Calculated properties

KCaI2Br (space group P1), +3% biaxial strain in the (001) plane by PBEsol -> lowest optical phonon at the zone centre (negative if imaginary) 31.03 cm⁻¹, mean electronic relative permittivity 3.113, long-wavelength refractive index (mean over directions) 1.764
cubic intermetallic V6IrAl (space group No. 200) by PET-OMat-S (machine-learned potential) -> lowest optical phonon at the zone centre (negative if imaginary) 133.3 cm⁻¹